Computed values

Fe₁₄CoNi (I4/mmm) | PBEsol+SOC (remark: another spin order may be lower) | total magnetic moment: 35.42 μB per formula unit
distrontium stannate (Pbam) | r2SCAN | total magnetic moment: 0.00 μB/formula unit
Mg₂InVN₄ (I4̄2m) | r²SCAN+rVV10 | total magnetic moment: 0.00 μB per formula unit
Mn₂ReFeB₄ (Pm) | HSE06 (remark: another spin order may be lower) | total spin moment: 8.84 μB per formula unit